Simulation summary

At the PBEsol+DMFT level, orthorhombic Co2IrNb (Amm2, No. 38) (-2% uniaxial strain parallel to [010]) shows a Sommerfeld constant of 10.608 mJ/(mol K²).
At the r2SCAN level, SrCaO2 (I41/amd) shows a CV,m at 50 K of 12.8 J/(mol K), a CV,m at 100 K of 42.4 J/(mol K), a CV,m at 200 K of 75.2 J/(mol K), a CV,m at 298 K of 87.2 J/(mol K), a CV,m at 600 K of 96.4 J/(mol K) and a CV,m at 1000 K of 98.4 J/(mol K).